DFT results

r2SCAN meta-GGA gives tetragonal Mg4Au3Ge in P4/mmm a volume of the unit cell of 143.0 Å³, a number of atoms in the cell of 8 and a volume per atom of 17.88 Å³.